First-principles data

Formula & Space group & Method & Remark & Result \\
\hline
CaIn$_2$Te$_4$ & R-3m, No. 166 & r2SCAN+rVV10 & - & total magnetic moment per formula unit 0.00 Bohr magnetons \\
LiInSn$_2$Se$_6$ & Cc, No. 9 & HSEsol & - & total spin moment 0.00 μB/formula unit \\
Cu$_2$GaAlS$_4$ & I-4, No. 82 & r²SCAN & - & total magnetic moment per formula unit 0.00 μB \\
NdAuO$_2$ & P6$_3$/mmc, No. 194 & r²SCAN & 4f moments left out & magnetic moment per formula unit 0.00 μB \\
BaMgBeF$_6$ & F-43m, No. 216 & r²SCAN & - & magnetic moment 0.00 μB per formula unit \\
BaHfSnTe5 & Pc & r²SCAN & - & total spin moment 0.00 μB/formula unit \\
Hf$_3$TiFe$_2$ & Amm2, No. 38 & rVV10 & another spin order may be lower & net moment per formula unit 0.82 μB \\
EuMg(CO$_3$)$_2$ & R32, No. 155 & r²SCAN & the magnetic order is undecided & net magnetic moment 7.0 μB/formula unit \\
Ca$_3$EuSn$_8$ & P-3m1, No. 164 & HISS & another spin order may be lower & total magnetic moment 7.00 μB per formula unit \\
Ta$_2$V$_3$Fe & P6$_3$/mmc, No. 194 & r²SCAN & - & net magnetic moment 0.88 μB/formula unit \\
LiSiBO$_4$ & I-4, No. 82 & r²SCAN & - & magnetic moment 0.00 μB/formula unit \\
CrAl & Pm-3m, No. 221 & r²SCAN & not the ground state & total magnetic moment 2.86 μB/formula unit \\
In2Sn2O5 & P21/m & r2SCAN+rVV10 & - & total moment μ$_{tot}$ 0.00 μB per formula unit \\
Zr2SiN4 & P21/c & r²SCAN & - & total spin moment 0.00 μB per formula unit \\
LaFeNb$_2$O$_7$Cl & P4/mmm, No. 123 & r2SCAN-L & another spin order may be lower & total spin moment per formula unit 4.06 μB \\
Nb$_{10}$FeCo & I4/mmm, No. 139 & PBEsol & - & total magnetic moment per formula unit 0.44 Bohr magnetons \\
NiFe$_2$O$_2$F$_4$ & C2/m, No. 12 & r2SCAN+rVV10 & - & net moment per formula unit 8.00 μB \\
Tl$_2$Ra$_2$Ca$_3$Cu$_4$O$_{12}$ & I4/mmm, No. 139 & r2SCAN+U & - & magnetic moment 0.00 μB per formula unit \\
LuZrBe$_2$Si$_2$ & P-3m1, No. 164 & r²SCAN & - & magnetic moment per formula unit 0.00 μB \\
CuNO3 & Cc & r2SCAN+U+rVV10 & - & net magnetic moment 0.00 μB per formula unit \\
CsK$_2$As & P4/mmm, No. 123 & PBE & - & total magnetic moment 0.00 μB per formula unit \\
SbNiO$_2$F$_2$ & C2/c, No. 15 & r²SCAN & - & total magnetic moment per formula unit 0.00 Bohr magnetons \\
Th$_8$Zn$_5$Ga$_3$Si$_{10}$ & Amm2, No. 38 & r²SCAN & - & net magnetic moment 0.00 μB/formula unit \\
TaFe$_2$ & Fd-3m, No. 227 & BLYP & - & magnetic moment 2.82 μB per formula unit \\
KTl$_3$(CO$_3$)Cl$_2$ & Pm, No. 6 & r2SCAN+rVV10 & - & magnetic moment 0.00 μB/formula unit \\
Tl$_2$NiAs$_4$Se$_8$ & P-1, No. 2 & r2SCAN+rVV10 & - & magnetic moment per formula unit 0.00 μB \\
LaZrN$_2$Cl & P3m1, No. 156 & r2SCANh & - & net magnetic moment 0.00 μB per formula unit \\
ScCrS$_3$ & R3c, No. 161 & r²SCAN & - & total spin moment 3.0 μB/formula unit \\
UIrAl & P-62m & r²SCAN & other calculations of this phase find no net moment & net moment 2.03 μB/formula unit \\
rhombohedral WS$_2$ & - & r2SCAN+D4 & - & total spin moment 0.00 μB/formula unit \\
MgCo6P4 & P-6m2 & r²SCAN & the magnetic order is undecided & total magnetic moment per formula unit 1.99 μB \\
TiV$_3$Ru$_4$ & Im-3m, No. 229 & r²SCAN & another spin order may be lower & magnetic moment per formula unit 2.40 μB \\